At the r²SCAN+rVV10 level, a film of monoclinic Pt3Si(11-1) on hexagonal WC(10-11), fit 4 shows a work of separation of 4.42 J/m2, a smallest cross-interface atomic separation of 2.09 angstrom and a contact potential difference Φ(Pt3Si) − Φ(WC) of 1.06 eV. According to DFT (r2SCAN), Fe3B4 (space group Immm) has an average volume per atom of 7.7 A^3/atom. At the hybrid DFT (HSE06) level, GaMo2C MAX phase(10-10) (thickness t = 10.5 Å) shows an electronic density of states near the Fermi level (within about 0.2 eV) of 0.553 states/eV per atom. At the hybrid DFT (HSE06) level, SnTi3(010) (space group Cmcm) (thickness t = 15.6 Å) (remark: doubtful: it includes the strain energy of another functional's geometry) shows a specific surface energy of 1.76 J/m2.